Computed values

r2SCAN run on YMn2Si2 (I4/mmm) finished: first moment of the normalized yttrium partial phonon density of states = 154 1/cm, first moment of the normalized manganese partial phonon density of states = 230 1/cm, first moment of the normalized silicon partial phonon density of states = 314 1/cm
r2SCAN run on SrCa5S6 (strontium calcium sulfide) (C2/m, monoclinic) finished: first moment of the normalized strontium partial phonon density of states = 133 1/cm, first moment of the normalized calcium partial phonon density of states = 182 1/cm, first moment of the normalized sulfur partial phonon density of states = 213 1/cm
r2SCAN run on Sr3CdIrO6 (strontium cadmium iridium oxide) (R-3c, rhombohedral) finished: average phonon frequency ⟨ω⟩ = 271 1/cm, Debye temperature from the mean phonon frequency = 520 K, max. phononic bandgap width = 25 1/cm, zero-point vibrational energy (ZPVE) = 50.4 meV per atom, c_v at 298 K = 0.350 J/(g K)
r²SCAN+U run on CrPO4 (Imma) finished: first moment of the normalized chromium partial phonon density of states = 321 1/cm, first moment of the normalized phosphorus partial phonon density of states = 638 1/cm, first moment of the normalized oxygen partial phonon density of states = 543 1/cm
r2SCAN run on CdIn2GeN4 (I-42m, tetragonal) finished: first moment of the normalized cadmium partial phonon density of states = 123 1/cm, first moment of the normalized indium partial phonon density of states = 160 1/cm, first moment of the normalized germanium partial phonon density of states = 269 1/cm, first moment of the normalized nitrogen partial phonon density of states = 536 1/cm
r²SCAN+rVV10 run on lithium trifluoromethanesulfonate (P2_1/c, monoclinic) finished: first moment of the normalized lithium partial phonon density of states = 411 1/cm, first moment of the normalized carbon partial phonon density of states = 968 1/cm, first moment of the normalized sulfur partial phonon density of states = 677 1/cm, first moment of the normalized oxygen partial phonon density of states = 497 1/cm, first moment of the normalized fluorine partial phonon density of states = 379 1/cm
r2SCAN run on Ba3ScIrO6 (barium scandium iridium oxide) (R-3c, rhombohedral) finished: first moment of the normalized barium partial phonon density of states = 111 1/cm, first moment of the normalized scandium partial phonon density of states = 290 1/cm, first moment of the normalized iridium partial phonon density of states = 176 1/cm, first moment of the normalized oxygen partial phonon density of states = 385 1/cm
r2SCAN run on Ag6SbF12 (R-3) finished: first moment of the normalized silver partial phonon density of states = 89 1/cm, first moment of the normalized antimony partial phonon density of states = 234 1/cm, first moment of the normalized fluorine partial phonon density of states = 248 1/cm
r2SCAN run on Ba2VS3F2 (Pnma) finished: first moment of the normalized barium partial phonon density of states = 97 1/cm, first moment of the normalized vanadium partial phonon density of states = 262 1/cm, first moment of the normalized sulfur partial phonon density of states = 217 1/cm, first moment of the normalized fluorine partial phonon density of states = 220 1/cm
r2SCAN run on NiGe3P4 (I-42m, tetragonal) finished: average phonon frequency ⟨ω⟩ = 257 1/cm, Debye temperature from the mean phonon frequency = 493 K, max. phononic bandgap width = 69 1/cm, zero-point vibrational energy (ZPVE) = 47.8 meV per atom, c_v at 298 K = 0.431 J/(g K)
r2SCAN run on Mg2PdF8 (C2/m) finished: first moment of the normalized magnesium partial phonon density of states = 319 1/cm, first moment of the normalized palladium partial phonon density of states = 282 1/cm, first moment of the normalized fluorine partial phonon density of states = 329 1/cm
r2SCAN run on Mn5Si2 (manganese silicide) (P4_12_12, tetragonal) finished: first moment of the normalized manganese partial phonon density of states = 204 1/cm, first moment of the normalized silicon partial phonon density of states = 287 1/cm
r2SCAN run on skutterudite SrRu4Sb12 finished: first moment of the normalized strontium partial phonon density of states = 80 1/cm, first moment of the normalized ruthenium partial phonon density of states = 175 1/cm, first moment of the normalized antimony partial phonon density of states = 129 1/cm
r2SCAN run on Ca4DyO(BO3)3 (Cm, monoclinic) finished: first moment of the normalized calcium partial phonon density of states = 226 1/cm, first moment of the normalized dysprosium partial phonon density of states = 130 1/cm, first moment of the normalized boron partial phonon density of states = 904 1/cm, first moment of the normalized oxygen partial phonon density of states = 462 1/cm
r2SCAN run on NiSiTe (Pca2_1, orthorhombic) finished: average phonon frequency ⟨ω⟩ = 203 1/cm, Debye temperature from the mean phonon frequency = 390 K, max. phononic bandgap width = 32 1/cm, zero-point vibrational energy (ZPVE) = 37.8 meV per atom, c_v at 298 K = 0.319 J/(g K)
r2SCAN run on BaAl2Si2O8 (C2/c) finished: first moment of the normalized barium partial phonon density of states = 87 1/cm, first moment of the normalized aluminum partial phonon density of states = 494 1/cm, first moment of the normalized silicon partial phonon density of states = 602 1/cm, first moment of the normalized oxygen partial phonon density of states = 505 1/cm